Computed values

Within r²SCAN+rVV10 with HSE06 band edges, the Mg(OH)2/SbI3 vdW heterojunction is found to have a CBO (top layer − the bottom layer) of 3.02 eV.

Within r²SCAN+rVV10 with HSE06 band edges, the MgAl2Se4/BiITe vdW heterojunction is found to have a CBO (top layer − the bottom layer) of 1.32 eV.